DFT results

Within r2SCAN, tetragonal iron thiogallate (space group #121) is found to have an averaged Fe self-IFC of 138 N/m, an averaged Ga self-IFC of 178 N/m and an averaged S self-IFC of 151 N/m.

Ba2AuSb (space group Fm-3m) was studied in r²SCAN+rVV10, where its averaged Ba self-IFC equals 49 N/m, its averaged Au self-IFC equals 15 N/m and its averaged Sb self-IFC equals 64 N/m.

Within r²SCAN+U, La7Mo7O30 (space group R-3) is found to have an averaged La self-IFC of 159 N/m, an averaged Mo self-IFC of 639 N/m and an averaged O self-IFC of 212 N/m.

Within r²SCAN+U, monoclinic Ba2V(BO3)2 (space group #12) is found to have an averaged Ba self-IFC of 117 N/m, an averaged V self-IFC of 201 N/m, an averaged B self-IFC of 589 N/m and an averaged O self-IFC of 284 N/m.

KAg2FeV2O8 (space group P-3) was studied in r²SCAN+U, where its averaged K self-IFC equals 26 N/m, its averaged Ag self-IFC equals 59 N/m, its averaged Fe self-IFC equals 208 N/m, its averaged V self-IFC equals 735 N/m and its averaged O self-IFC equals 221 N/m.

Sr2ZnMnO2S2 (space group P3m1) was studied in r2SCAN, where its averaged Sr self-IFC equals 119 N/m, its averaged Zn self-IFC equals 125 N/m, its averaged Mn self-IFC equals 140 N/m, its averaged O self-IFC equals 156 N/m and its averaged S self-IFC equals 104 N/m.

monoclinic La2PdS3 (lanthanum palladium sulfide) (space group #15) was studied in r²SCAN+rVV10, where its averaged La self-IFC equals 120 N/m, its averaged Pd self-IFC equals 87 N/m and its averaged S self-IFC equals 111 N/m.

monoclinic Gd2SCl4 (space group #15) was studied in r2SCAN, where its averaged Gd self-IFC equals 125 N/m, its averaged S self-IFC equals 123 N/m and its averaged Cl self-IFC equals 65 N/m.

La2W2O9 (space group P-1) was studied in r2SCAN, where its averaged La self-IFC equals 159 N/m, its averaged W self-IFC equals 808 N/m and its averaged O self-IFC equals 238 N/m.

Within r2SCAN, monoclinic CrON (space group #12) is found to have an averaged Cr self-IFC of 360 N/m, an averaged O self-IFC of 233 N/m and an averaged N self-IFC of 400 N/m.

tetragonal B2AsP (space group #122) was studied in r2SCAN, where its averaged B self-IFC equals 292 N/m, its averaged As self-IFC equals 329 N/m and its averaged P self-IFC equals 363 N/m.

Within r2SCAN, LiGa(SeO3)2 (space group I-42d) is found to have an averaged Li self-IFC of 66 N/m, an averaged Ga self-IFC of 265 N/m, an averaged Se self-IFC of 549 N/m and an averaged O self-IFC of 247 N/m.

orthorhombic Sc3ZrN4 (scandium zirconium nitride) (space group #65) was studied in r2SCAN, where its averaged Sc self-IFC equals 225 N/m, its averaged Zr self-IFC equals 283 N/m and its averaged N self-IFC equals 200 N/m.

Ba3MgSi2 (space group Ibam) was studied in r2SCAN, where its averaged Ba self-IFC equals 51 N/m, its averaged Mg self-IFC equals 54 N/m and its averaged Si self-IFC equals 61 N/m.

Within r2SCAN, orthorhombic RuOF3 (space group #19) is found to have an averaged Ru self-IFC of 720 N/m, an averaged O self-IFC of 291 N/m and an averaged F self-IFC of 167 N/m.

Within r2SCAN, orthorhombic AgNbS3 (silver niobium sulfide) (space group #63) is found to have an averaged Ag self-IFC of 65 N/m, an averaged Nb self-IFC of 273 N/m and an averaged S self-IFC of 151 N/m.

Within r²SCAN+rVV10, As2SO6 (space group P21212) is found to have an averaged As self-IFC of 347 N/m, an averaged S self-IFC of 1186 N/m and an averaged O self-IFC of 316 N/m.

Within r²SCAN+rVV10, tetragonal thallium indium diselenide is found to have an averaged Tl self-IFC of 24 N/m, an averaged In self-IFC of 135 N/m and an averaged Se self-IFC of 91 N/m.

Within r2SCAN, BaTeO4 (space group P21/c) is found to have an averaged Ba self-IFC of 93 N/m, an averaged Te self-IFC of 739 N/m and an averaged O self-IFC of 221 N/m.

Within r²SCAN+rVV10, trigonal Ca3Mg2Cu2Sb4 (calcium magnesium copper antimonide) (space group #164) is found to have an averaged Ca self-IFC of 58 N/m, an averaged Mg self-IFC of 84 N/m, an averaged Cu self-IFC of 63 N/m and an averaged Sb self-IFC of 110 N/m.

SrGeF6 (space group R-3) was studied in r2SCAN, where its averaged Sr self-IFC equals 118 N/m, its averaged Ge self-IFC equals 617 N/m and its averaged F self-IFC equals 152 N/m.

trigonal Sr2H3I (space group #164) was studied in r2SCAN, where its averaged Sr self-IFC equals 81 N/m, its averaged H self-IFC equals 39 N/m and its averaged I self-IFC equals 44 N/m.

orthorhombic gallium antimonate (space group #65) was studied in r2SCAN, where its averaged Ga self-IFC equals 256 N/m, its averaged Sb self-IFC equals 597 N/m and its averaged O self-IFC equals 261 N/m.

Within r²SCAN+rVV10, tetragonal RbGdTe4 (rubidium gadolinium telluride) (space group #125) is found to have an averaged Rb self-IFC of 28 N/m, an averaged Gd self-IFC of 101 N/m and an averaged Te self-IFC of 82 N/m.

TlSbH2Cl8 (space group P-1) was studied in r²SCAN+rVV10, where its averaged Tl self-IFC equals 19 N/m, its averaged Sb self-IFC equals 322 N/m, its averaged H self-IFC equals 143 N/m and its averaged Cl self-IFC equals 103 N/m.

orthorhombic La3MoO7 (lanthanum molybdenum oxide) (space group #19) was studied in r²SCAN+U, where its averaged La self-IFC equals 192 N/m, its averaged Mo self-IFC equals 477 N/m and its averaged O self-IFC equals 155 N/m.

Within r²SCAN+rVV10, monoclinic Cs2GeSe4 (space group #12) is found to have an averaged Cs self-IFC of 26 N/m, an averaged Ge self-IFC of 225 N/m and an averaged Se self-IFC of 104 N/m.